SrZn2Sn2 (P21/m), (010) surface, 6.8 Å film by PBEsol → vacuum work function 4.05 eV
orthorhombic TlAuNa$_4$ (Fmmm), (011)-oriented surface, top layer Na, then Na and Na by r2SCAN → vacuum work function 2.44 eV
hexagonal CuPdBa$_2$ (P6$_3$/mmc), (0001)-oriented surface by r2SCAN+rVV10 → vacuum work function 2.60 eV
Ge2Te3 (P-31m), (10-12) surface by r2SCAN → vacuum work function 4.83 eV